Calculated properties

tetragonal Ce1 Li1 O1 P1 (No. 129) / DFT-r2SCAN / coherence fraction κ$_C$/(κ$_P$ + κ$_C$) at 300 K from r2SCAN BTE calculations: 3 % / r2SCAN anisotropy ratio (max/min) of the lattice thermal conductivity κ$_L$ at 300 K: 3.8 / fractional four-phonon contribution to the inverse lifetime of heat-carrying phonons at 300 K from Boltzmann transport theory at the r2SCAN level: 5 %
orthorhombic Ce1 N2 Te1 Th1 (No. 65) / DFT-r2SCAN / coherence fraction κ$_C$/(κ$_P$ + κ$_C$) at 300 K from r2SCAN BTE calculations: 3 % / r2SCAN anisotropy ratio (max/min) of the lattice thermal conductivity κ$_L$ at 300 K: 3.1 / lattice thermal conductivity along the least conductive direction at 300 K (r2SCAN): 2.71 W m⁻¹ K⁻¹ / r2SCAN average phonon linewidth-to-frequency ratio at 300 K: 1.2 % / lattice contribution to the thermal conductivity at 300 K, maximized over direction (Boltzmann equation, r2SCAN functional): 8.32 W m⁻¹ K⁻¹ / phonon mean-free-path at a normalised accumulated thermal conductivity of 0.5 at 300 K (Peierls–Boltzmann equation, r²SCAN): 16.7 nm